DFT results

tetragonal Zn2Pd2Ba in I4/mmm, tetragonal; r²SCAN; magnetic moment per formula unit 0.00 μB
trigonal VFe3KO7 in P3, trigonal; r²SCAN; total spin moment 4.00 μB/formula unit
tetragonal VNbO4 in I41md, tetragonal; vdW-DF-cx; total magnetic moment per formula unit 1.97 μB
LaAuCd in P-62m; r²SCAN; total spin moment 0.00 μB per formula unit
claudetite (arsenic trioxide) in P21/c, monoclinic; r2SCAN+D4; net moment per formula unit 0.00 μB
tetragonal V2GdGe2 in I4/mmm, tetragonal; GGA-PBE (remark: another spin order may be lower); magnetic moment 7.06 μB/formula unit
hexagonal Ga3Pt2FeU3 in P-6, hexagonal; LDA (remark: another spin order may be lower); net magnetic moment 3.9 μB per formula unit
ThFe4Al8 in I4/mmm; r²SCAN; magnetic moment 0.00 μB per formula unit